{"compound": "FeOs₂RuAl₈", "space_group": "No. 6", "method": "r2SCAN meta-GGA", "unit cell volume [Å³]": 165.2, "number of atoms in the cell": 12}
{"compound": "hafnium disulfide (HfS₂)", "space_group": "No. 14", "method": "r2SCAN+D3(BJ)-ATM", "unit cell volume [Å³]": 239.3, "number of formula units Z": 4, "volume per atom [Å³]": 19.94}
{"compound": "FeCoO₂", "space_group": "No. 123", "method": "PET-OMat-S (machine-learned potential)", "remark": "not the ground state", "unit cell volume [Å³]": 41.06, "number of formula units Z": 1}
{"compound": "La₂PtPdAs₂", "space_group": "No. 187", "method": "r2SCAN meta-GGA", "unit cell volume [Å³]": 134.9, "number of atoms in the cell": 6, "volume per atom [Å³]": 22.49}